Computed values

Ruddlesden-Popper FeO₄Sr₂
functional: r²SCAN+U
remark: has imaginary modes; may be too low, without LO-TO splitting
maximum phonon wavenumber: 607 1/cm